Computed values

Task: estimate the r²SCAN result for SrIrO₃ [P6₃22, no. 182] (remark: the magnetic order is undecided).
Answer: highest magnetic moment on any atom 0.27 μ_B, spontaneous magnetization 0.00 T, absolute spin polarisation at the Fermi level 0.00 % and E(lowest non-FM order) − E(FM) -2 meV per magnetic atom

Q: What does r2SCAN+rVV10 give for Cs5Br4F [I4]?
A: The zz component of the Br electric-field-gradient tensor in its principal axis system is -1.62 ×10²¹ V/m², the bromine electric field gradient (EFG) asymmetry parameter is 0.55, the absolute value of eQV_zz/h at the bromine nucleus is 12.1 MHz, the position of the highest-frequency peak in the bromine NQR spectrum is 6.35 MHz, the zz component of the F electric-field-gradient tensor in its principal axis system is -0.033 ×10²¹ V/m² and the fluorine electric field gradient (EFG) asymmetry parameter is 0.00.

Task: estimate the GGA-PBEsol result for Mn2Co4In3Ga3 [I4/mmm].
Answer: formation energy 0.01 eV per atom

Task: estimate the r²SCAN result for Ba₂LuCu₃O₇ [Pmmm, no. 47].
Answer: relative change in magnetic moment per unit volumetric strain, (dM/M)/(dV/V) 0.04 and incompressibility K 120 GPa